| crystal | space group | method | remark | result |
|---|---|---|---|---|
| rhombohedral Cs3K3As2 | R-3m | HSE06 hybrid DFT | - | unit-cell volume (hexagonal axes) 1266 Å³; number of formula units Z 3; volume per atom 52.77 Å³ |
| rhombohedral Na3NiRh3O8 | R-3m | r²SCAN+U | - | volume of the unit cell (hexagonal axes) 504.0 Å³; number of atoms in the cell 45; volume per atom 11.20 Å³ |
| rhombohedral AlB4P3As2 | R3m | SG4 | - | conventional cell volume (hexagonal axes) 413.9 Å³; number of atoms in the cell 30; volume per atom 13.80 Å³ |
| orthorhombic Rh | Cmcm | DFT (PBEsol) | - | unit cell volume 219.5 Å³; number of atoms in the cell 16 |
| cubic RuTeSe | P213 | r2SCAN meta-GGA | - | cell volume 240.0 Å³; number of formula units Z 4 |
| tetragonal CaHg2Ge2 | I4/mmm | r2SCAN meta-GGA | - | unit cell volume (Z = 2) 236.8 Å³ |
| tetragonal BaC2 | P42/mnm | r2SCAN meta-GGA | - | unit cell volume (Z = 2) 148.6 Å³; volume per atom 24.76 Å³ |
| breathing pyrochlore LiGaCr4O8 | - | r²SCAN+U | - | unit-cell volume 563.4 Å³; number of formula units Z 4; volume per atom 10.06 Å³ |
| B82 Ni2In | - | DFT (PBE) | - | unit cell volume (Z = 2) 85.12 Å³ |
| trigonal ZrHfNbN3 | P3m1 | r2SCAN meta-GGA | - | unit cell volume (6 atoms) 68.75 Å³ |
| Co2PdNi4 | I4mm | DFT (PBEsol) | - | cell volume 155.1 Å³; number of atoms in the cell 14; volume per atom 11.08 Å³ |
| trigonal HfTe2 | P-3m1 | optB88-vdW | - | unit cell volume (3 atoms) 95.13 Å³ |
| cubic NaMn3O4 | Pm-3m | PBE+U | - | unit cell volume 88.24 Å³; number of formula units Z 1 |
| rock-salt LaTe | Fm-3m | r2SCAN meta-GGA | - | volume of the conventional unit cell 273.9 Å³; number of atoms in the cell 8 |
| tetragonal Zr2N2O | I4/mmm | SevenNet-0 (machine-learned potential) | - | unit cell volume 182.8 Å³; number of atoms in the cell 10 |
| orthorhombic Y4BiO4Br | Cmme | r2SCAN meta-GGA | - | unit cell volume 776.4 Å³; number of formula units Z 4 |
| RaNiBr6 | R-3m | HSE06 hybrid DFT | - | unit cell volume (hexagonal axes, Z = 3) 750.3 Å³ |
| orthorhombic TbIrSi | Pnma | r2SCAN meta-GGA | - | unit cell volume (12 atoms) 215.5 Å³; volume per atom 17.96 Å³ |
| orthorhombic Zn2PN3 | Cmc21 | DFT (PBEsol) | - | volume of the unit cell 249.8 Å³; number of formula units Z 4 |
| cubic ZrRu2Sn | Fm-3m | PET-OMat-S (machine-learned potential) | - | cell volume V (16 atoms) 270.8 Å³ |
| orthorhombic Ba3Ru2SnO9 | Cmmm | DFT (PBE) | - | cell volume V (30 atoms) 410.1 Å³ |
| tetragonal Pt2SeBr2 | I-4m2 | r²SCAN+rVV10 | - | cell volume V (10 atoms) 242.9 Å³; volume per atom 24.29 Å³ |
| triclinic SrPbSn2Cl8 | P-1 | r²SCAN+rVV10 | - | unit cell volume 364.8 Å³; number of atoms in the cell 12 |
| orthorhombic Ti2SiGe | Pmmm | BEEF-vdW | - | unit cell volume 61.57 Å³; number of atoms in the cell 4; volume per atom 15.39 Å³ |
| cubic Bi12TiO20 | I23 | LAK | - | cell volume V (Z = 2) 1121 Å³ |
| trigonal NbW4Si3C8 | P3m1 | MS-B86bl | - | unit cell volume 193.2 Å³; number of formula units Z 1 |
| tetragonal Ca2Cd3As3 | P4mm | SevenNet-0 (machine-learned potential) | doubtful: it relaxed to a cell whose proportions differ from the given one's by over 8% | volume of the conventional unit cell (8 atoms) 190.6 Å³ |
| hexagonal Zr5Pb3Si | P63/mcm | r2SCAN meta-GGA | - | cell volume V 396.4 Å³; number of formula units Z 2 |
| gamma-TiCu | P4/nmm | DFT (PBE) | - | volume of the conventional unit cell (4 atoms) 57.78 Å³ |
| Rh2Se3 | R-3c | r2SCAN meta-GGA | - | volume of the unit cell (hexagonal axes) 570.0 Å³; number of atoms in the cell 30 |
| orthorhombic SbNS2Cl6 | Immm | r²SCAN+D3(BJ) | - | cell volume V 510.8 Å³; number of formula units Z 2 |
| rhombohedral Zr3N2 | R3m | PET-OMat-S (machine-learned potential) | - | unit cell volume (hexagonal axes, 15 atoms) 220.1 Å³ |